Formula & Space group & Method & Enthalpy of formation [eV atom⁻¹] & measured \\
\hline
ThAl₄C₄ (thorium aluminum carbide) & P-3m1, trigonal & r²SCAN & -0.25 & - \\
SrCrO₄ (strontium chromium oxide) & P2₁/c, monoclinic & rVV10 & -2.60 & formation enthalpy -1435 kJ/mol (monoclinic) \\
BiSb₃Se₆ & Pmn2₁, orthorhombic & PET-OMat-S+D3(BJ) (machine-learned potential) & -0.30 & - \\
LiCrV₂O₇ (lithium chromium vanadium oxide) & C2, monoclinic & r2SCAN+U & -2.40 & - \\